Q: What does DFT (r2SCAN) give for MgAs2O6 in C2/c, No. 15?
A: The unit cell volume is 460.4 Å³ and the number of atoms in the cell is 36.

Task: estimate the DFT (LDA) result for GaBNSb in Pmc2_1, No. 26.
Answer: unit cell volume 125.7 Å³ and number of formula units Z 2

Q: What does PET-OMAD-S (machine-learned potential) give for Si5Ge3 in P-43m, No. 215?
A: The unit cell volume is 167.2 Å³ and the number of formula units Z is 1.

Q: What does DFT (r2SCAN) give for Mg3ZnSe2Te2 in R3m, No. 160?
A: The unit cell volume (hexagonal axes, 24 atoms) is 685.9 Å³.

Q: What does PET-OMAD-S (machine-learned potential) give for galena (lead sulphide)?
A: The unit cell volume is 205.9 Å³ and the number of atoms in the cell is 8.

Q: What does DFT (r2SCAN) give for Fe4Ni5Zn in Pmmm?
A: The unit cell volume is 112.8 Å³ and the number of formula units Z is 1.

Q: What does DFT (r2SCAN) give for Rh3NiAl2 in P4/mmm, No. 123?
A: The unit cell volume is 78.00 Å³ and the number of formula units Z is 1.

Task: estimate the LAK result for HfTaZr2Ge2 in P4mm, No. 99.
Answer: unit cell volume (Z = 1) 117.6 Å³